With DFT-r2SCAN, we obtain for Ta3NiC (Cmcm) a colour CIELAB (L*) of 78, a colour CIELAB (a*) of 2, a colour CIELAB (b*) of 8 and a colour CIELAB (C*) of 8.
With HISS, we obtain for LaYCd6 (P4/mmm) (SL with (m, n) = (1, 1)) a density of states within about 0.4 eV of the Fermi level of 0.285 states/eV per atom.
Calculations on La2Ag (P4/mmm) with DFT-r2SCAN yield a log moment slope with log volume of 5.79 and a hydrostatic bulk modulus of 33.8 GPa.
Calculations on MgLa (P4/nmm) with DFT-PBEsol yield a resistivity from phonons at 300 K (in the basal plane) of 51.66 μΩ cm, a resistivity from phonons at 300 K (along c) of 50.96 μΩ cm, an electron-phonon coupling constant λ of 1.137 and an electrons' mean free path at 300 K of 2.476 nm.
Calculations on Cu2HgSiTe3S (Cm) with r2SCAN+rVV10 yield a field gradient Vzz (S) of 9.29 ×10²¹ V/m², a field gradient's asymmetry (S) of 0.04, a quadrupole coupling size (S) of 15.6 MHz and a highest NQR line (S) of 7.80 MHz.
With r2SCAN+rVV10, we obtain for Y2SnTe4 (C2/m) an elastic constant (C11) of 52.2 GPa, an elastic constant (C12) of 25.5 GPa, an elastic constant (C13) of 23.4 GPa, an elastic constant (C22) of 66.5 GPa, an elastic constant (C23) of 21.7 GPa and an elastic constant (C33) of 60.0 GPa.
With r2SCAN+rVV10, we obtain for Rb3Np2ZrSe6 (C2/m) a site moments (Np) of 3.76 μB and a site moments (Zr) of 0.47 μB.
Calculations on C17H16BrNO (P21) with r2SCAN+rVV10 yield an electron density of states mass of 3.1 m_e, an effective density of conduction states at 300 K of 1.4e+20 per cm³, a distance to the next conduction band of 0.01 eV, a hole mass of 8.0 m_e, a hole density of states mass of 5.3 m_e and an effective density of valence states at 300 K of 3.1e+20 per cm³.
Calculations on ScPdAl2 (Cmcm) with DFT-r2SCAN yield a resistivity times mean free path along worst axis of 24.8 ×10⁻¹⁶ Ω m².
With optB86b-vdW, we obtain for Pb4Ge3Sn (Cmm2) a density of states within about 0.2 eV of the Fermi level of 0.268 states/eV per atom.
With r2SCAN with HSE06 band edges, we obtain for a substitutional selenium impurity at the arsenic site in pyrite-type platinum diarsenide (optimal growth conditions for forming the defect) (remark: further charges may be stable) a formation energy with Fermi level at valence band top (charge +1) of -0.26 eV and a formation energy with Fermi level at valence band top (charge 0) of 0.34 eV.
With DFT-r2SCAN, we obtain for the PrTl2 (131) surface (Cmmm) a surface energy of 0.73 J/m2.
With DFT-r2SCAN, we obtain for NbCoPt2 (Pmmn) (remark: metallic, and in good metals electrons carry most of the heat) a bulk over shear modulus of 2.38, a longitudinal sound speed of 4.98 km/s, a transverse sound speed of 2.58 km/s, a mean sound speed of 2.89 km/s, a Debye temperature of 351 K and a minimum lattice thermal conductivity of 0.94 W/(m K).
With DFT-r2SCAN, we obtain for BaCa6O(PO4)4 (R-3m) a static dielectric constant of 11.3.
Calculations on beta-iron monoboride (r²SCAN-relaxed geometry) with RPA yield a formation energy of -0.24 eV/atom. In the lab, it shows a formation enthalpy of -71.2 kJ/mol (orthorhombic).
With DFT-r2SCAN, we obtain for a crystalline MoNi electrode on ZrO2, with 2 interfacial O atoms per nm² (remark: a learned potential made the glass) a work function of the parted electrode of 4.767 eV and a unrelaxed work of separation of 3.075 J/m².
With DFT-r2SCAN, we obtain for NiIr2Ge3 (R-3c) a mean Bader basin volume (Ni) of 12.3 Å³, a mean Bader basin volume (Ir) of 19.3 Å³ and a mean Bader basin volume (Ge) of 14.1 Å³.
Calculations on Zn3S2Te (P63mc) with PET-OMAD-S (machine-learned potential) yield a shear modulus (Hill average) of 28.31 GPa, a Young's modulus (Hill average) of 73.88 GPa, an elastic constant C11 of 103.7 GPa, an elastic constant C12 of 47.24 GPa, an elastic constant C13 of 35.59 GPa and an elastic constant C33 of 123.7 GPa.
Calculations on Pd8GeSb2 (C2/m) with DFT-r2SCAN yield a width of hyperbolic range of 0.00 eV and a mean interband ε2 from 800 to 2500 nm of 34.
With PET-OMAD-S (machine-learned potential), we obtain for MgY3N (Pm-3m) ((001)-plane biaxial strain: -3%) a lowest optical phonon at the zone centre (negative if imaginary) of 119.6 cm⁻¹.
Calculations on Zn4GaAl5 (C2/m) with DFT-r2SCAN yield a formation energy of 0.13 eV/atom.
With r2SCAN+U shifted to the HSE06 gap, we obtain for Co2Ta2O7 (C2/m) a refractive index at long wavelengths of 1.97, an electronic permittivity of 3.86, a refractive index at 589 nm of 2.01, a birefringence at long wavelengths of 0.052, a birefringence at 589 nm of 0.054 and a Abbe number of 33.
With DFT-r2SCAN, we obtain for V6Mn5Ni (Immm) a formation energy of -0.17 eV/atom.
Calculations on an interstitial sodium atom in IGZO (R3m) with DD-RSH-CAM yield a transition level above valence band (+1/0) of 4.44 eV and a transition level below conduction band (+1/0) of 0.03 eV.